DFT results

According to SCAN+rVV10, Bi2 Mg2 Sr1 (space group Fmmm) has a unit cell volume of 605.9 Å³ and a number of atoms in the cell of 20.
At the SevenNet-0 (machine-learned potential) level, TiFe2Zn (space group P4/mmm) (remark: doubtful: it relaxed to a cell whose proportions differ from the given one's by over 8%) shows a unit cell volume (Z = 1) of 49.75 Å³ and a volume per atom of 12.44 Å³.
According to r2SCAN, dicobalt boride (space group Fddd) has a unit cell volume of 412.8 Å³ and a number of formula units Z of 16.
At the r2SCAN level, Ca2 H6 Rh1 (space group P4/mmm) shows a unit cell volume of 92.61 Å³, a number of formula units Z of 1 and a volume per atom of 10.29 Å³.
According to PBEsol, Mo1 Rh5 (space group Cm) has a unit cell volume (Z = 2) of 167.5 Å³ and a volume per atom of 13.96 Å³.
At the r2SCAN level, thallium bromide (space group Cmcm) shows a unit cell volume (Z = 4) of 273.7 Å³.
According to PBEsol, orthorhombic tridymite (silica) (space group C222₁) has a unit cell volume of 367.1 Å³ and a number of formula units Z of 8.
At the r2SCAN level, Be2 N3 P1 (space group Cmc2₁) shows a unit cell volume (Z = 4) of 187.7 Å³ and a volume per atom of 7.820 Å³.
At the PBEsol level, Pt2 Sr1 Y1 Zn1 (space group F222) shows a unit cell volume (20 atoms) of 446.1 Å³.
According to rVV10, Cl2 Pt1 Te1 (space group P2₁/m) has a unit cell volume (8 atoms) of 208.8 Å³ and a volume per atom of 26.10 Å³.
At the PBE+D3(BJ) level, monoclinic InSe (space group C2/m) shows a unit cell volume of 207.3 Å³ and a number of formula units Z of 4.
At the MACE-MPA-0 (machine-learned potential) level, Sn2CGe (space group P-4m2) shows a unit cell volume (4 atoms) of 89.00 Å³.
At the LDA level, Sc3BSn (space group Pm-3m) shows a unit cell volume (Z = 1) of 94.19 Å³.
At the PBEsol level, Co8 Pt1 (space group I4/mmm) shows a unit cell volume (18 atoms) of 198.3 Å³ and a volume per atom of 11.01 Å³.
According to rev-vdW-DF2, Ga4N2AsSb (space group Pmm2) has a unit cell volume (Z = 1) of 149.4 Å³ and a volume per atom of 18.68 Å³.
At the r2SCAN level, Cu2 Gd1 Mg1 (space group Fm3̄m) shows a unit cell volume of 294.9 Å³ and a number of atoms in the cell of 16.
At the PBEsol level, Cd1 S1 Se2 Zn2 (space group I4̄m2) shows a unit cell volume (12 atoms) of 275.9 Å³.
According to HSE06, Ca3 Ge1 O1 (space group Pnma) has a unit cell volume (Z = 4) of 420.8 Å³ and a volume per atom of 21.04 Å³.
According to r2SCAN, K1 Li2 P1 (space group Pmmn) has a unit cell volume (Z = 2) of 173.5 Å³ and a volume per atom of 21.69 Å³.
According to PBE, TiVWN3 (space group Amm2) has a unit cell volume (Z = 2) of 114.7 Å³.
According to r2SCAN+rVV10, Ga1 Se1 Si1 (space group R3̄m) has a unit cell volume (hexagonal axes, Z = 6) of 417.1 Å³.
At the r2SCAN level, Au8 In3 Sn1 (space group Cm) shows a unit cell volume (Z = 2) of 518.2 Å³.
At the HSE12 level, Pt2 Rh1 (space group P3̄m1) shows a unit cell volume (Z = 1) of 43.73 Å³.
According to MS1, VIr (space group Pm-3m) has a unit cell volume of 27.94 Å³, a number of atoms in the cell of 2 and a volume per atom of 13.97 Å³.
At the Stillinger-Weber (force field) level, HgCd2Te3 (space group P3m1) shows a unit cell volume (6 atoms) of 203.3 Å³ and a volume per atom of 33.89 Å³.
At the r2SCAN level, La1 N5 Nb1 Ti3 (space group Pmmn) shows a unit cell volume (Z = 2) of 227.6 Å³.
At the SCAN level, Al1 As1 B1 N1 (space group R3m) shows a unit cell volume (hexagonal axes, Z = 3) of 147.9 Å³.
At the PET-OMat-S (machine-learned potential) level, As3 Li4 Mn1 O12 V1 (space group P1) shows a unit cell volume (42 atoms) of 536.0 Å³.
According to r2SCAN, strontium thiogallate (space group I422) has a unit cell volume (Z = 2) of 332.6 Å³ and a volume per atom of 23.76 Å³.
At the r2SCAN+rVV10 level, BiVWO7 (space group P21) shows a unit cell volume of 246.2 Å³, a number of formula units Z of 2 and a volume per atom of 12.31 Å³.
According to r2SCAN+D3(BJ), S4 Sc2 Sn1 (space group R3̄m) has a unit cell volume (hexagonal axes) of 514.1 Å³ and a number of formula units Z of 3.
According to WC, Ag1 Al3 (space group P6̄m2) has a unit cell volume of 65.65 Å³ and a number of formula units Z of 1.